- BeCdHgSe3 in P3m1: SCAN theoretical band gap 0.6 eV